DFT results

When wurtzite aluminum arsenide is calculated with LAK, the unit cell volume (Z = 2) is 94.20 Å³.
When Co4ZnAl3 (P4/mmm) is calculated with AM05, the unit cell volume (Z = 1) is 89.86 Å³ and the volume per atom is 11.23 Å³.
We ran r2SCAN+U+rVV10 on GaMnO$_3$ (C2/m, monoclinic) and found that its unit cell volume is 218.8 Å³ and its number of atoms in the cell is 20.
We ran BEEF-vdW on Hf$_3$CuN$_4$ (Pm$\bar{3}$m, cubic) and found that its unit cell volume is 90.90 Å³ and its number of formula units Z is 1.
When stannic oxide (SnO$_2$) (P4$_2$/nmc, tetragonal) is calculated with DFT (PBE), the unit cell volume is 73.16 Å³, the number of formula units Z is 2 and the volume per atom is 12.19 Å³.
When Al$_3$Ga$_2$ZnTa$_6$ (C2, monoclinic) is calculated with SevenNet-0 (machine-learned potential), the unit cell volume is 399.0 Å³, the number of atoms in the cell is 24 and the volume per atom is 16.62 Å³.
We ran r2SCAN+rVV10 on Al$_3$TlTe$_5$ (P2$_1$, monoclinic) and found that its unit cell volume is 601.7 Å³ and its number of atoms in the cell is 18.
We ran DFT (PBEsol) on CoCu4In (F-43m) (remark: not the ground state) and found that its unit cell volume (Z = 4) is 307.1 Å³.
When Al$_3$GaN$_3$P (Amm2, orthorhombic) is calculated with r2SCAN meta-GGA, the unit cell volume is 203.7 Å³ and the number of formula units Z is 2.
We ran r2SCAN+rVV10 on caesium borohydride (CsBH$_4$) (F$\bar{4}$3m, cubic) and found that its unit cell volume (24 atoms) is 380.6 Å³.
When Ti$_2$CN (Pnnm, orthorhombic) is calculated with PET-MAD-S 1.6 (machine-learned potential), the unit cell volume is 79.08 Å³ and the number of formula units Z is 2.
We ran rVV10 on cesium nitrate (CsNO$_3$) (P3$_1$, trigonal) and found that its unit cell volume is 772.2 Å³ and its number of atoms in the cell is 45.
When MnBO$_3$ (R$\bar{3}$, rhombohedral) is calculated with DFT (PBE), the unit cell volume (hexagonal axes) is 273.9 Å³, the number of atoms in the cell is 30 and the volume per atom is 9.130 Å³.
When Al$_2$Co$_3$GeO$_8$ (Imm2, orthorhombic) is calculated with rigid-ion Morse (force field), the unit cell volume is 275.0 Å³, the number of formula units Z is 2 and the volume per atom is 9.822 Å³.
We ran MACE-MPA-0 (machine-learned potential) on MgSn5S6 (C2/m) and found that its unit cell volume (24 atoms) is 581.1 Å³.
When Sn$_2$Pd$_4$MgSr (R$\bar{3}$m, rhombohedral) is calculated with DFT (PBEsol), the unit cell volume (hexagonal axes) is 471.0 Å³ and the number of formula units Z is 3.